crystal, space group, case, functional, remark, result, expt.
monoclinic Rb6Au3IBr2, No. 12, -, r2SCAN+rVV10, -, EFG Vzz (I) -1.84 ×10²¹ V/m²; I quadrupolar asymmetry parameter ηQ 0.22; magnitude of CQ(I) 30.7 MHz; highest NQR transition frequency for I 9.11 MHz; EFG Vzz (Br) -0.72 ×10²¹ V/m²; Br quadrupolar asymmetry parameter ηQ 0.85, -
cubic NaCu6InO8, No. 200, -, r2SCAN, -, energy separation to the next valence band of the same spin 0.09 eV, -
tetragonal TaFe2Pd9, No. 123, -, r2SCAN, -, mean atoms-in-molecules (AIM) charge on Ta 1.65 e; mean atoms-in-molecules (AIM) charge on Fe 0.83 e; mean atoms-in-molecules (AIM) charge on Pd -0.37 e, -
cubic ordered In0.25Ga0.75N, No. 215, Vac_Ga, HSE06, further charges may be stable, (+1/+3) charge transition level above the VBM 0.61 eV; (+1/+3) charge transition level below the CBM 1.53 eV, -
BaCr0.5Co0.5P2O7, P-1, random alloy, r2SCAN+U, -, density 4.20 g/cm^3; relative volume of mixing ΔV_mix/V_Vegard 0.2 %, -
tetragonal LiLa2AgO2S2, No. 115, -, r2SCAN+D4, doubtful: it includes the strain energy of another functional's geometry, formation energy -2.56 eV/atom, -
alpha-vanadia, -, T/K = 300, r2SCAN+rVV10, -, phonon thermal conductivity 6.9 W/(m K); kL (no isotope scattering) 7.0 W/(m K); κph with boundary scattering for 100 nm grains 5.3 W/(m K); phonon thermal diffusivity 2.9 mm²/s; isochoric volumetric heat capacity 2.39 MJ/(m³ K); anharmonic phonon linewidth as a percentage of phonon frequency (weighted by heat capacity) 2.4, thermal conductivity 4.4 W/(m K) (298 K)
Rb5NaBi2, P63/mmc, -, r2SCAN+rVV10, -, EFG Vzz (Na) -3.11 ×10²¹ V/m²; Na quadrupolar asymmetry parameter ηQ 0.00; magnitude of CQ(Na) 7.82 MHz; highest NQR transition frequency for Na 3.91 MHz; EFG Vzz (Bi) 9.34 ×10²¹ V/m²; Bi quadrupolar asymmetry parameter ηQ 0.00, -
triclinic NiCoV4O12, No. 1, -, HSE06, -, ε_inf 4.09; RI 2.02; birefringence δ 0.082; below-bandgap Fresnel reflectance 0.115; electronic contribution to the polarizability 28.9 Å³ per formula unit, -
CaLi2Zn2, I4/mmm, -, PET-OMat-S (machine-learned potential), -, formation energy -0.10 eV/atom, -
tetragonal Cr2Fe2PtNi3, No. 107, -, PET-OMat-S (machine-learned potential), -, shear modulus (VRH average) 97.69 GPa; VRH Young's modulus 246.5 GPa; elastic constant C11 220.8 GPa; elastic constant C12 135.1 GPa; elastic constant C13 133.4 GPa; elastic constant C33 328.3 GPa, -
tetragonal CaYPt2, No. 123, -, PBEsol + spin-orbit coupling, -, critical temperature for superconductivity with Coulomb parameter μ* = 0.10 0.00 K; critical temperature for superconductivity with Coulomb parameter μ* = 0.16 0.00 K, -
tetragonal ordered CdTe0.2S0.8, No. 119, -, HSE06+D3, -, computed energy band gap 1.44 eV, "CdTe0.2S0.8 (alloy): optical gap 2.0 eV (film, direct allowed transition, Tauc plot)"
MgO2H2(0001) [P-3m1] with a Ta2C(0001) [P-3m1] overlayer, -, -, r2SCAN+rVV10, this method failed a lab check: work of separation, separation work 0.790 J/m2, -
zinc blende ZnSe, -, Vac_Se–Vac_Se, r2SCAN, -, metastable (+3/+4) charge transition level above the VBM 0.32 eV; metastable (+2/+3) charge transition level above the VBM -0.12 eV; metastable (+1/+2) charge transition level above the VBM 1.33 eV; metastable (0/+1) charge transition level above the VBM 0.72 eV, -
"Co(10-11) [P63/mmc] with an YScO3(001) [Pnma] overlayer, which rearranged", -, -, r2SCAN+rVV10, this method missed its lab check, bulk static dielectric constant of the film material along the film normal 23.9; high-frequency relative permittivity ε∞ of the film's bulk crystal along the interface normal 4.44, -
HP-KB3O5, C2/c, at 300 K, r2SCAN, -, cutoff frequency for 50% of the phonon heat transport 150 1/cm; cutoff frequency for 90% of the phonon heat transport 565 1/cm, -
triclinic MnNi2Ir6, No. 2, -, r2SCAN, -, EFG Vzz (Mn) 1.10 ×10²¹ V/m²; Mn quadrupolar asymmetry parameter ηQ 0.78; magnitude of CQ(Mn) 8.81 MHz; highest NQR transition frequency for Mn 2.42 MHz, -
orthorhombic BaGa4O7, No. 31, small electron polaron, r2SCAN, no self-trapped carrier was found, trapping energy 0.00 eV, -
YScCo2Ge2, P-3m1, -, r2SCAN, -, bare conduction-electron plasma energy Ep 3.71 eV; smallest principal Drude plasma energy ħω_p 3.11 eV; energy of the lowest-lying plasmon 16.03 eV; αs (opaque sample) 52 %; T_vis of a 10 nm film 34 %; hyperbolic bandwidth 0.00 eV, -
HfTa4Nb5, P4/mmm, -, r2SCAN, -, shear modulus 45.3 GPa; tensile modulus 125 GPa; Poisson's ratio (μ) 0.38; density 12.3 g/cm^3; bulk modulus B 173 GPa; universal anisotropy index (5G_V/GR + KV/KR − 6) 0.14, -
tetragonal LaRhNiSnAs(100) slab, No. 129, film 8.6 angstroms in thickness, r2SCAN+rVV10, -, surface formation energy 1.24 J/m2, -
Ir(111) [Fm-3m] with a ZrRh3(111) [Pm-3m] overlayer, -, -, r2SCAN+rVV10, -, separation work 5.68 J/m2; shortest film–substrate distance 2.70 Å; CPD -1.05 eV, -
PdNi4, -, "(100)-oriented film, thickness ≈ 7 Å, indexed as {211} in the underlying cubic cell", PBEsol+SOC, -, total magnetic moment per atom 0.60 μB per atom, -